Calculated properties

DFT (r2SCAN) predicts that magnesium orthosilicate in Cmc21 (at 300 K) has a median phonon group velocity (heat-carrying modes, minimum-κ direction) of 4.0 km s⁻¹ and a median relaxation time τ of the heat carriers in the most thermally resistive direction of 8.1 ps.